Simulation summary

At the r²SCAN level, LaPdSbH (space group P3m1) shows an energy above hull of 0.0 meV/atom, a cohesive energy of 4.22 eV/atom, a states at Fermi level of 0.21 per eV per atom, an unenhanced Sommerfeld coefficient of 1.96 mJ/(mol K²), a density of 7.83 g/cm³ and a formation energy with spin-orbit coupling of -0.992 eV/atom. According to r²SCAN, ZrMn$_4$B$_2$ (space group Cmmm) has an energy above hull of 103 meV/atom, a cohesive energy of 4.78 eV/atom, a states at Fermi level of 0.39 per eV per atom, an unenhanced Sommerfeld coefficient of 6.44 mJ/(mol K²) and a density of 6.78 g/cm³. According to r²SCAN, SrMoMnP$_2$ (space group I$\bar{4}$m2) has an energy above hull of 78 meV/atom, a cohesive energy of 4.32 eV/atom, a states at Fermi level of 0.49 per eV per atom, an unenhanced Sommerfeld coefficient of 5.75 mJ/(mol K²) and a density of 5.18 g/cm³. At the r²SCAN level, Y$_3$Zn$_2$Ga (space group P4/mmm) shows an energy above hull of 32 meV/atom, a cohesive energy of 3.51 eV/atom, a states at Fermi level of 0.78 per eV per atom, an unenhanced Sommerfeld coefficient of 11.04 mJ/(mol K²) and a density of 5.70 g/cm³. At the r²SCAN level, Ca$_8$Rh$_4$B (space group Fd$\bar{3}$m) shows an energy above hull of 46 meV/atom, a cohesive energy of 3.79 eV/atom, a states at Fermi level of 0.49 per eV per atom, an unenhanced Sommerfeld coefficient of 15.1 mJ/(mol K²) and a density of 3.90 g/cm³. According to r2SCAN+rVV10, La$_2$AuSb$_4$ (space group P$\bar{4}$m2) has an energy above hull of 22 meV/atom, a cohesive energy of 4.29 eV/atom, a states at Fermi level of 0.43 per eV per atom, an unenhanced Sommerfeld coefficient of 7.07 mJ/(mol K²), a density of 7.91 g/cm³ and a formation energy with spin-orbit coupling of -0.955 eV/atom. At the r²SCAN level, MgAg$_2$Ga$_3$ (space group Cmmm) shows an energy above hull of 109 meV/atom, a cohesive energy of 2.64 eV/atom, a states at Fermi level of 0.34 per eV per atom, an unenhanced Sommerfeld coefficient of 4.80 mJ/(mol K²) and a density of 7.02 g/cm³. At the r²SCAN level, Nb$_6$PtAu (space group Pm$\bar{3}$) shows an energy above hull of 12 meV/atom, a cohesive energy of 6.26 eV/atom, a states at Fermi level of 1.25 per eV per atom, an unenhanced Sommerfeld coefficient of 23.52 mJ/(mol K²), a density of 11.25 g/cm³ and a formation energy with spin-orbit coupling of -0.316 eV/atom. According to r²SCAN, NaLiCr$_2$N$_4$ (space group I$\bar{4}$) has an energy above hull of 127 meV/atom, a cohesive energy of 4.12 eV/atom, a states at Fermi level of 0.29 per eV per atom, an unenhanced Sommerfeld coefficient of 5.44 mJ/(mol K²) and a density of 3.26 g/cm³. According to r²SCAN, Ca$_2$GaRhO$_6$ (space group P2$_1$/c) has an energy above hull of 37 meV/atom, a cohesive energy of 5.07 eV/atom, a states at Fermi level of 0.35 per eV per atom, an unenhanced Sommerfeld coefficient of 8.2 mJ/(mol K²) and a density of 5.22 g/cm³. At the r²SCAN level, Y3Al5 (space group Cmcm) shows an energy above hull of 56 meV/atom, a cohesive energy of 4.29 eV/atom, a states at Fermi level of 0.53 per eV per atom, an unenhanced Sommerfeld coefficient of 10.08 mJ/(mol K²) and a density of 3.78 g/cm³. According to r²SCAN, TaCoZn$_2$ (space group P4mm) has an energy above hull of 110 meV/atom, a cohesive energy of 3.97 eV/atom, a states at Fermi level of 0.48 per eV per atom, an unenhanced Sommerfeld coefficient of 4.52 mJ/(mol K²), a density of 10.95 g/cm³ and a formation energy with spin-orbit coupling of -0.064 eV/atom.